Simulation summary

| Formula | Symmetry | Functional | Remark | Result |
|---|---|---|---|---|
| HfNbFe3Rh | #99 | r²SCAN | - | unit cell volume 87.78 Å³; number of atoms in the cell 6 |
| MgHg2Zn2Te5 | #44 | SevenNet-0+D3(BJ) (machine-learned potential) | - | unit cell volume (20 atoms) 636.0 Å³ |
| HgZnSe2 | #156 | TPSS | - | unit cell volume 106.6 Å³; number of atoms in the cell 4 |
| KLi2AgI4 | #39 | HISS | - | unit cell volume (Z = 4) 1243 Å³; volume per atom 38.85 Å³ |
| ScSbSTe2 | #8 | PET-OMAD-S (machine-learned potential) | - | unit cell volume (20 atoms) 553.6 Å³; volume per atom 27.68 Å³ |
| NbV4Mn5 | #123 | PET-OMat-S (machine-learned potential) | - | unit cell volume (Z = 1) 124.0 Å³ |
| GeAsTe | #160 | r²SCAN+D4 | - | unit cell volume (hexagonal axes) 932.4 Å³; number of atoms in the cell 36; volume per atom 25.90 Å³ |
| V4NiPd | #10 | HSE03 | - | unit cell volume 76.79 Å³; number of formula units Z 1 |
| SrBaF4 | P4/mmm | PET-MAD-S 1.6 (machine-learned potential) | - | unit cell volume 107.7 Å³; number of formula units Z 1 |
| YScCu2Ge2 | #156 | BEEF-vdW | - | unit cell volume 108.0 Å³; number of atoms in the cell 6 |
| BeZn5O6 | #157 | PET-OMat-S (machine-learned potential) | - | unit cell volume (Z = 1) 135.7 Å³ |
| h-zirconium ruthenium phosphide | #189 | MACE-MPA-0 (machine-learned potential) | - | unit cell volume 138.3 Å³; number of formula units Z 3 |
| BeAl3As3Te | #160 | r²SCAN | - | unit cell volume (hexagonal axes) 548.9 Å³; number of formula units Z 3 |
| LiBSe2 | #122 | r²SCAN | - | unit cell volume 284.3 Å³; number of atoms in the cell 16 |
| Fe2CoNi | #123 | EAM (force field) | - | unit cell volume 45.81 Å³; number of atoms in the cell 4 |
| MgZrAuZn | #216 | GGA-PBEsol | - | unit cell volume 283.8 Å³; number of formula units Z 4 |
| Mg4TaAg5 | #123 | TM | doubtful: it relaxed to a cell whose proportions differ from the given one's by over 8% | unit cell volume 174.7 Å³; number of formula units Z 1 |
| CaTiSe3 | #221 | r²SCAN | - | unit cell volume (Z = 1) 123.2 Å³; volume per atom 24.64 Å³ |
| PaTa6Cl18 | #148 | r²SCAN+rVV10 | - | unit cell volume (hexagonal axes) 1904 Å³; number of formula units Z 3 |
| SrTi2GeO6 | #123 | GGA-PBEsol | - | unit cell volume 115.5 Å³; number of atoms in the cell 10; volume per atom 11.55 Å³ |
| Ta2W3C2N3 | P3m1 | r²SCAN+SOC | - | unit cell volume (Z = 1) 105.5 Å³ |
| scheelite-type NH4ReO4 | - | r²SCAN+rVV10 | - | unit cell volume (Z = 4) 432.4 Å³ |
| InAl | R-3m | GGA-PBEsol | - | unit cell volume (hexagonal axes) 126.3 Å³; number of formula units Z 3; volume per atom 21.05 Å³ |
| Sr2IrPdN2 | #47 | SCAN+rVV10 | - | unit cell volume 110.2 Å³; number of atoms in the cell 6; volume per atom 18.36 Å³ |